crystal	space group	theory	result	experiment
Ag₃NbSe₂Te₂	#35	DFT (r2SCAN)	lowest q = 0 optical phonon frequency ν_opt (minus sign if imaginary) 36.94 cm⁻¹; orientation-averaged linear thermal expansion coefficient α_L(300 K) 14.73 ppm/°C; heat-capacity-weighted average of the mode Grüneisen parameters at 300 K 0.775; heat capacity at constant pressure (300 K) 193.84 J/(mol K); S(298.15 K) 343.44 J/(mol K)	-
AlCu₃	#47	DFT (r2SCAN)	lowest q = 0 optical phonon frequency ν_opt (minus sign if imaginary) 153.5 cm⁻¹; orientation-averaged linear thermal expansion coefficient α_L(300 K) 14.19 ppm/°C; heat-capacity-weighted average of the mode Grüneisen parameters at 300 K 1.991; heat capacity at constant pressure (300 K) 95.52 J/(mol K); S(298.15 K) 123.16 J/(mol K)	AlCu3 (phase not stated): heat capacity 97.24 J/(mol K) (290 to 373 K, mean over 17-100 C)
ordered Mg₀.₂Cd₀.₈Se	#119	DFT (PBEsol)	lowest q = 0 optical phonon frequency ν_opt (minus sign if imaginary) 35.36 cm⁻¹; orientation-averaged linear thermal expansion coefficient α_L(300 K) 2.768 ppm/°C; heat-capacity-weighted average of the mode Grüneisen parameters at 300 K 0.298; heat capacity at constant pressure (300 K) 47.74 J/(mol K); S(298.15 K) 83.74 J/(mol K)	-
BaPbTe₂	#166	PET-OMAD-S (machine-learned potential)	lowest q = 0 optical phonon frequency ν_opt (minus sign if imaginary) 48.93 cm⁻¹; orientation-averaged linear thermal expansion coefficient α_L(300 K) 24.91 ppm/°C; heat-capacity-weighted average of the mode Grüneisen parameters at 300 K 2.325; heat capacity at constant pressure (300 K) 103.84 J/(mol K); S(298.15 K) 215.12 J/(mol K)	-
CaLaAgCu	#216	DFT (PBEsol)	lowest q = 0 optical phonon frequency ν_opt (minus sign if imaginary) 60.73 cm⁻¹; orientation-averaged linear thermal expansion coefficient α_L(300 K) 15.56 ppm/°C; heat-capacity-weighted average of the mode Grüneisen parameters at 300 K 1.439; heat capacity at constant pressure (300 K) 101.56 J/(mol K); S(298.15 K) 186.64 J/(mol K)	-
Sc4PSb3	Cmmm	DFT (PBEsol)	lowest q = 0 optical phonon frequency ν_opt (minus sign if imaginary) 78.88 cm⁻¹; orientation-averaged linear thermal expansion coefficient α_L(300 K) 11.55 ppm/°C; heat-capacity-weighted average of the mode Grüneisen parameters at 300 K 1.587; heat capacity at constant pressure (300 K) 191.52 J/(mol K); S(298.15 K) 260.72 J/(mol K)	-
ordered ZrSn₀.₅Ge₀.₅O₄	#65	DFT (r2SCAN)	lowest q = 0 optical phonon frequency ν_opt (minus sign if imaginary) 96.37 cm⁻¹; orientation-averaged linear thermal expansion coefficient α_L(300 K) 3.558 ppm/°C; heat-capacity-weighted average of the mode Grüneisen parameters at 300 K 0.874; heat capacity at constant pressure (300 K) 112.44 J/(mol K); S(298.15 K) 102.18 J/(mol K)	-
β-TeO₃	-	DFT (PBEsol)	lowest q = 0 optical phonon frequency ν_opt (minus sign if imaginary) 197.5 cm⁻¹; orientation-averaged linear thermal expansion coefficient α_L(300 K) 8.821 ppm/°C; basal-plane linear expansion coefficient α_⊥ at 300 K 10.40 ppm/°C; linear thermal expansion coefficient parallel to the c axis at 300 K 5.658 ppm/°C; heat-capacity-weighted average of the mode Grüneisen parameters at 300 K 0.930; heat capacity at constant pressure (300 K) 73.60 J/(mol K)	-
AuAlS₂	#5	PET-OMAD-S (machine-learned potential)	lowest q = 0 optical phonon frequency ν_opt (minus sign if imaginary) 45.29 cm⁻¹; orientation-averaged linear thermal expansion coefficient α_L(300 K) 10.66 ppm/°C; heat-capacity-weighted average of the mode Grüneisen parameters at 300 K 0.579; heat capacity at constant pressure (300 K) 88.36 J/(mol K); S(298.15 K) 127.24 J/(mol K)	-
LaV₂Si₂C	#123	PET-OMAD-S (machine-learned potential)	lowest q = 0 optical phonon frequency ν_opt (minus sign if imaginary) 146.3 cm⁻¹; orientation-averaged linear thermal expansion coefficient α_L(300 K) 8.650 ppm/°C; heat-capacity-weighted average of the mode Grüneisen parameters at 300 K 1.574; heat capacity at constant pressure (300 K) 128.22 J/(mol K); S(298.15 K) 136.86 J/(mol K)	-
LiBaAs	#187	DFT (PBEsol)	lowest q = 0 optical phonon frequency ν_opt (minus sign if imaginary) 78.88 cm⁻¹; orientation-averaged linear thermal expansion coefficient α_L(300 K) 17.34 ppm/°C; basal-plane linear expansion coefficient α_⊥ at 300 K 16.79 ppm/°C; linear thermal expansion coefficient parallel to the c axis at 300 K 18.45 ppm/°C; heat-capacity-weighted average of the mode Grüneisen parameters at 300 K 1.338; heat capacity at constant pressure (300 K) 70.35 J/(mol K)	-
MgYAu₂	#225	DFT (PBEsol)	lowest q = 0 optical phonon frequency ν_opt (minus sign if imaginary) 59.85 cm⁻¹; orientation-averaged linear thermal expansion coefficient α_L(300 K) 14.70 ppm/°C; heat-capacity-weighted average of the mode Grüneisen parameters at 300 K 2.064; heat capacity at constant pressure (300 K) 100.56 J/(mol K); S(298.15 K) 181.64 J/(mol K)	-